Y3Pt2Al9 (Immm) was studied in DFT-r2SCAN, where its mean interband ε2 from 800 to 2500 nm equals 27.

HfNi2Si3 (I4/mmm) was studied in DFT-r2SCAN, where its mean interband ε2 from 800 to 2500 nm equals 23.

Zr2RuRh (P4/mmm) was studied in DFT-r2SCAN, where its mean interband ε2 from 800 to 2500 nm equals 27.

Ir4Au2B3 (Amm2) was studied in DFT-r2SCAN, where its mean interband ε2 from 800 to 2500 nm equals 33.

Within DFT-r2SCAN, Y5Ga2Si2 (Cmce) is found to have a mean interband ε2 from 800 to 2500 nm of 27.

Within DFT-r2SCAN, ZrCu3 (Pmmn) is found to have a mean interband ε2 from 800 to 2500 nm of 29.

Within DFT-r2SCAN, BaOs2P2 (I4/mmm) is found to have a mean interband ε2 from 800 to 2500 nm of 12.

Within DFT-r2SCAN, Ti5Ru3 (P4/mmm) is found to have a mean interband ε2 from 800 to 2500 nm of 31.

Within DFT-r2SCAN, Sc6GaAs2Se3 (C2/m) is found to have a mean interband ε2 from 800 to 2500 nm of 14.

D0a NbNi3 was studied in DFT-r2SCAN, where its mean interband ε2 from 800 to 2500 nm equals 35.

Within DFT-r2SCAN, ZrRh2 (P6_3/mmc) is found to have a mean interband ε2 from 800 to 2500 nm of 25.

Within DFT-r2SCAN, V4Ga2N (I4_1/amd) is found to have a mean interband ε2 from 800 to 2500 nm of 44.

Within DFT-r2SCAN, Zr3NiGe3 (C2/m) is found to have a mean interband ε2 from 800 to 2500 nm of 35.

Within DFT-r2SCAN, Pd4AuBi (C2/m) is found to have a mean interband ε2 from 800 to 2500 nm of 47.

ZrAgGa (P-62m) was studied in DFT-r2SCAN, where its mean interband ε2 from 800 to 2500 nm equals 33.

Y2Ru3IrGe4 (P-4m2) was studied in DFT-r2SCAN, where its mean interband ε2 from 800 to 2500 nm equals 19.